DFT results

HSE06 predicts that Li2EuSiO4 (P3121) has a calculated band gap Eg of 2.40 eV.
HSE06 predicts that Ca3PbS4 (R-3m) has a calculated band gap Eg of 3.00 eV.
CAM-B3LYP predicts that Na4C4P3N (Pmm2) has a calculated band gap Eg of 6.31 eV.
r²SCAN+rVV10 predicts that ordered Hg₀.₅Cd₀.₅O (C2/m, no. 12) has a calculated band gap Eg of 1.05 eV.
rVV10 gives C₄Cl₃CoO₄Pb (R3, no. 146) a calculated band gap Eg of 1.46 eV.
r2SCAN gives Sr6SnO8 (Fm-3m) a calculated band gap Eg of 2.91 eV.
HISS gives Au₂ReTi₃ (P4/mmm, no. 123) a calculated band gap Eg of 0.00 eV.
HSE06+D3(BJ) gives BrEuO (P4/nmm, no. 129) (uniaxial strain ε = +2.4% along [001]) (remark: doubtful) a calculated band gap Eg of 2.25 eV.
DD-r²SCANH gives Bi₂O₂Se (I4/mmm, no. 139) (pressure: 5 GPa) a calculated band gap Eg of 1.30 eV.
r2SCAN predicts that La₂P₃Rh₄ (I4̄m2, no. 119) has a calculated band gap Eg of 0.00 eV.
HSE06 predicts that AuInSe₂ (I4̄2m, no. 121) has a calculated band gap Eg of 2.33 eV.
HSE06 predicts that AgGaGe2O6 (C2/c) has a calculated band gap Eg of 2.75 eV.
HISS gives B1 CeN (structure from r2SCAN relaxation) a calculated band gap Eg of 0.38 eV. Experimentally, it has a band gap of 0 eV (a metal, no gap).
HSE06 gives Be4MnSe5 (I-4) a calculated band gap Eg of 3.28 eV.
HSE06 predicts that AlLa₃Se₇V (P6₃, no. 173) has a calculated band gap Eg of 2.56 eV.
HSEsol predicts that WFe2Ni (I-4m2) has a calculated band gap Eg of 0.00 eV.
r2SCAN gives CaPd₄Si₄ (P4₂/nmc, no. 137) a calculated band gap Eg of 0.00 eV.
r2SCAN gives LaCo2GaN (Cmcm) a calculated band gap Eg of 0.00 eV.
r2SCAN gives FeRu₃ (Pmmn, no. 59) a calculated band gap Eg of 0.00 eV.
HSE06 predicts that Pb2TiF8 (C2/m) has a calculated band gap Eg of 4.65 eV.
r2SCAN gives TaNbGe4 (C2/m) a calculated band gap Eg of 0.00 eV.
HSE06 gives AsRhS (Pca2₁, no. 29) a calculated band gap Eg of 1.86 eV. Experiment gives AsRhS (phase not stated) a band gap of 1.2 eV.
GW (G0W0 from r²SCAN) predicts that Ca(H₂PO₄)₂·H₂O (P1̄, no. 2) has a calculated band gap Eg of 9.34 eV.
HSEsol predicts that AlTa₂W (P4/mmm, no. 123) has a calculated band gap Eg of 0.00 eV.